First-principles data

crystal  symmetry  method  distance to the convex hull [meV atom⁻¹]  cohesive energy per atom [eV per atom]  D(E_F) [per eV per atom]  Sommerfeld parameter γ from the bare DOS at E_F [mJ/(mol K²)]  ρ_calc [g/cc]
Zr3Pd2Zn  P4/mmm, tetragonal  r2SCAN  75  4.94  0.90  12.66  8.27